Simulation summary

| Formula | Symmetry | Method | Result |
|---|---|---|---|
| ScGaN2 | No. 166 | r2SCAN | unit cell volume (hexagonal axes, 12 atoms) 125.2 Å³ |
| In2NSb | No. 26 | r2SCAN | volume of the conventional unit cell 190.5 Å³; number of atoms in the cell 8 |